Calculated properties

With MACE-MPA-0 (machine-learned potential), we obtain for Au₄SnSb (P4mm) a volume of the unit cell of 128.1 Å³ and a number of formula units Z of 1.

Calculations on NbPS (Immm) with r²SCAN yield a volume of the unit cell of 196.2 Å³, a number of atoms in the cell of 12 and a volume per atom of 16.35 Å³.

With r2SCAN+U+rVV10, we obtain for TlFeCl₄ (R3) a volume of the unit cell (hexagonal axes, Z = 9) of 1351 Å³ and a volume per atom of 25.02 Å³.

Calculations on LaTiGe (P4/nmm) with GGA-PBEsol yield a volume of the unit cell of 133.8 Å³, a number of atoms in the cell of 6 and a volume per atom of 22.30 Å³.

With BEEF-vdW, we obtain for Al₂P₂SnO₈ (P3̄) a volume of the unit cell (Z = 1) of 231.1 Å³.

With rVV10, we obtain for Ta₂CAs (R3m) a volume of the unit cell (hexagonal axes) of 176.6 Å³, a number of atoms in the cell of 12 and a volume per atom of 14.72 Å³.

Calculations on CaMgAl₄ (F4̄3m) with r²SCAN yield a volume of the unit cell of 478.1 Å³ and a number of formula units Z of 4.

With GGA-PBEsol, we obtain for chalcopyrite CuAlS2 (I-42d) a volume of the unit cell of 289.1 Å³, a number of formula units Z of 4 and a volume per atom of 18.07 Å³.